{"compound": "Al2 Cu1 Ni1", "space_group": "P4/mmm, No. 123", "system": "cell parameters taken from RuCuAl2", "method": "PBEsol", "calculated energy gap [eV]": 0.00}
{"compound": "CuAlGe2As4", "space_group": "I-42m", "method": "HSE06", "calculated energy gap [eV]": 0.00}
{"compound": "alpha-AlF3", "space_group": "R-3c", "system": "at 2.5 GPa", "measured": "AlF3 (R-3c) at ambient pressure: band gap = 11.0 eV (approximate value)", "method": "HSE06", "calculated energy gap [eV]": 10.56}
{"compound": "Cl2 Cs3 F4 V1", "space_group": "P4/mmm, No. 123", "method": "r2SCAN+U", "calculated energy gap [eV]": 1.88}